Calculated properties

PBE run on Co6Tb3Ge2 (space group Im-3m) finished: unit cell volume (44 atoms) = 686.8 Å³, volume per atom = 15.61 Å³
PBEsol run on EuGe2-type CaSi2 finished: unit cell volume = 62.80 Å³, number of formula units Z = 1
LDA run on Tl2MnBr6 (space group Fm-3m) finished: unit cell volume = 943.0 Å³, number of atoms in the cell = 36
r²SCAN run on Ga6Y2La (space group R-3m) finished: unit cell volume (hexagonal axes, 27 atoms) = 590.7 Å³
rev-vdW-DF2 run on TeSe2 (space group Pa-3) finished: unit cell volume (Z = 4) = 327.4 Å³
SevenNet-0 (machine-learned potential) run on TaCd2N3 (space group C2/m) finished: unit cell volume (Z = 4) = 310.9 Å³, volume per atom = 12.95 Å³
PBE run on Hf3Si3N8 (space group R3) finished: unit cell volume (hexagonal axes, 42 atoms) = 501.1 Å³
AM05 run on Cr2HgS4 (space group Fd-3m) finished: unit cell volume (Z = 8) = 1054 Å³
PET-OMat-S (machine-learned potential) run on AlGa6N2As5 (space group Cm) finished: unit cell volume = 549.0 Å³, number of atoms in the cell = 28
LDA run on Ba2RuTaO6 (space group Fm-3m) finished: unit cell volume = 510.8 Å³, number of formula units Z = 4
r²SCAN run on BaMgZnGa2 (space group C2) finished: unit cell volume = 711.0 Å³, number of atoms in the cell = 30
PBE run on TiZrBa2O6 (space group Amm2) finished: unit cell volume = 282.8 Å³, number of atoms in the cell = 20
PBEsol run on Al2PtLi (space group Fm-3m) finished: unit cell volume (Z = 4) = 220.0 Å³
Hartree-Fock run on InAl3ZnCdO8 (space group Cm) finished: unit cell volume (28 atoms) = 304.3 Å³
r²SCAN run on MgRh3Te6 (space group P-31m) finished: unit cell volume = 247.2 Å³, number of atoms in the cell = 10
GFN1-xTB (tight binding) run on Ge3Sn (space group P-6m2) finished: unit cell volume = 210.8 Å³, number of formula units Z = 2